Crystal, Space group, System, Functional, Remark, Result
Ca2RhCu3Ga4, "P-4m2, no. 115", -, r2SCAN meta-GGA, "metallic, and in good metals electrons carry most of the heat", ratio of bulk to shear moduli (K/G) 2.21; longitudinal sound velocity 4.73 km s⁻¹; shear-wave speed cs 2.51 km s⁻¹; average sound velocity 2.81 km s⁻¹; Debye characteristic temperature 323 K; minimum lattice thermal conductivity κ_min 0.81 W/m-K
SrRh6SiP3, "P-6m2, no. 187", -, r2SCAN meta-GGA, -, incompressibility 204 GPa
BaAg4In4, P42/nmc, -, r2SCAN meta-GGA, -, colour parameter L* 86; a* 2; CIELAB yellow-blue coordinate b* 1; metric chroma C*ab 2
(Ti0.25Zr0.75)2InN, "P63/mmc, no. 194", configurationally random alloy, r2SCAN meta-GGA, -, E_f -1.20 eV/atom
Cs3TlMn2Cl9, P-3m1, -, r2SCAN+U+rVV10, -, density of states at the Fermi energy 0.11 per eV per atom
Hf2MnCo2, "Immm, no. 71", -, r2SCAN meta-GGA, -, principal EFG component Vzz at the Hf site -7.87 ×10²¹ V/m²; EFG asymmetry parameter η at the Hf site 0.24; magnitude of CQ(Hf) 641 MHz; highest Hf NQR frequency 137 MHz; principal EFG component Vzz at the Mn site 8.54 ×10²¹ V/m²; EFG asymmetry parameter η at the Mn site 0.33
ZrNi4Zn, "F-43m, no. 216", "(100) facet, no spin", r2SCAN meta-GGA, -, surface energy γ 2.24 J m⁻²
Nb2Be17, "R-3m, no. 166", -, r2SCAN meta-GGA, -, small-sphere absorption in water over the 400–700 nm range 15 μm²/μm³; small-sphere absorption in water over the 700–1350 nm range 5.9 μm²/μm³
InB3O6, "Pca21, no. 29", temperature: 300, Boltzmann equation in r2SCAN, -, r²SCAN-calculated mean κph at 300 K 5.38 W/m-K; r2SCAN BTE mode-averaged phonon linewidth normalized by frequency at 300 K 1.18 %; coherence fraction κC/(κP + κC) at 300 K from r2SCAN BTE calculations 10.21 %
In3AsSe6, "P-1, no. 2", Sn atom occupying an As lattice site, r2SCAN+rVV10 with HSE06 band edges, -, emission FWHM at 300 K for hole capture in charge state -1 0.30 eV
Fe2NiB, "Pnma, no. 62", -, "PBEsol+DMFT at 600 K with a fixed double counting, paramagnetic", -, gap in the paramagnetic DMFT spectral function 0.0 eV; DMFT mass enhancement 2.60; DMFT-calculated electronic heat capacity coefficient per f.u. 50.5 mJ/(mol K²); largest equal-time local moment ⟨m_z²⟩^(1/2) from dynamical mean-field theory (DMFT) 2.11 μB; largest long-lived local moment of the paramagnet along a single axis from dynamical mean-field theory 1.24 μB
Ta3Nb2N5, "P-6m2, no. 187", -, r2SCAN meta-GGA, -, E_f -1.33 eV/atom
Sr4Pt2Zn3, "C2/m, no. 12", -, r2SCAN meta-GGA, -, strontium 4d density of states at the Fermi energy per eV per strontium atom 0.65; platinum 5d density of states at the Fermi energy per eV per platinum atom 0.15; zinc 3d density of states at the Fermi energy per eV per zinc atom 0.006
Mn2Fe, "I4/mmm, no. 139", -, r2SCAN meta-GGA, -, volume per atom 13.0 Å³/atom
Na2Th(PO4)2, C2/c, -, r2SCAN meta-GGA, elastically unstable, elastic modulus c44 3.5 GPa; elastic modulus c55 19.8 GPa; elastic modulus c66 17.2 GPa; elastic modulus c15 -3.3 GPa; elastic modulus c25 9.2 GPa; elastic modulus c35 10.5 GPa
ScSb3S6, "P21/m, no. 11", "Sb/Sc site exchange, charge: 0", r2SCAN+rVV10, -, antisite pair formation energy (nearby sites) 0.49 eV